At the LDA level, MnAg<sub>2</sub>AuS<sub>4</sub> (space group #121) (remark: doubtful: it includes the strain energy of another functional's geometry) shows a formation energy of -0.18 eV per atom.
According to r2SCAN, FeNi (space group #141) has a formation energy of -0.06 eV per atom.
According to PBEsol+D3, CaCu<sub>2</sub>S<sub>2</sub> (space group #164) has a formation energy of -1.04 eV per atom.
According to r2SCAN, Ta<sub>12</sub>P<sub>7</sub> (space group #174) has a formation energy of -0.81 eV per atom.
At the r2SCAN+rVV10 level, Cu<sub>2</sub>HfRuS<sub>5</sub> (space group #160) shows a formation energy of -0.84 eV per atom.
According to r2SCAN+rVV10, Cs<sub>7</sub>Zn<sub>12</sub>InSe<sub>16</sub> (space group #1) has a formation energy of -1.02 eV per atom.
At the r2SCAN+rVV10 level, Pt<sub>2</sub>InGe (space group #59) shows a formation energy of -0.56 eV per atom.
According to r2SCAN, AlVO<sub>4</sub> (space group #63) has a formation energy of -2.88 eV per atom.
According to LDA, CuAuMg6Zn4 (space group Imm2) has a formation energy of -0.13 eV per atom.
At the rMS-RPBEl level, W<sub>2</sub>VSnSe<sub>8</sub> (space group #156) (remark: doubtful: it includes the strain energy of another functional's geometry) shows a formation energy of -0.22 eV per atom.
According to PET-MAD-S 1.6 (machine-learned potential), monoclinic ThRb2Br2I4 (space group C2/m) has a formation energy of -1.92 eV per atom.
According to r2SCAN, the random-alloy phase of Cu<sub>2</sub>ZnGe<sub>0.25</sub>Sn<sub>0.75</sub>S<sub>4</sub> (space group #121) has a formation energy of -0.57 eV per atom.
At the r2SCAN+U level, RbBe2MoF8 (space group R-3) shows a formation energy of -3.23 eV per atom.
According to r2SCAN, FeCo<sub>2</sub>B (space group #62) has a formation energy of -0.18 eV per atom.
At the r2SCAN level, Ni5SnAs2 (space group Cmcm) shows a formation energy of -0.15 eV per atom.
At the r2SCAN level, LaBiO<sub>3</sub> (space group #161) shows a formation energy of -2.45 eV per atom.